Simulation summary

| Formula | Symmetry | Case | Functional | Remark | Result |
|---|---|---|---|---|---|
| ordered SrGa0.5Al1.5 | Pmm2 | - | r²SCAN | - | V_zz(Ga) 5.44 ×10²¹ V/m²; Ga-site field-gradient asymmetry parameter 0.04; magnitude of the Ga quadrupole coupling constant 22.5 MHz; max. NQR freq. (Ga) 11.3 MHz |
| Ca2NdNbO6 | Pc | - | r²SCAN | - | density 5.12 g/cm³; E_hull (compound itself excluded from the hull) -4 meV/atom |
| Sc3Ru4Sb | R-3m | - | r²SCAN | - | shear elastic modulus 74.8 GPa; Young's modulus (Y) 196 GPa; transverse contraction ratio 0.31; density 8.46 g/cm³; bulk modulus under hydrostatic loading 170 GPa; universal elastic anisotropy index 0.20 |
| Ta3ZrW2 | P4/mmm | uniaxially strained by +3% along [001], zero transverse strain | HSE06 | without LO-TO splitting | highest-frequency Γ mode without LO–TO splitting 183 cm⁻¹ |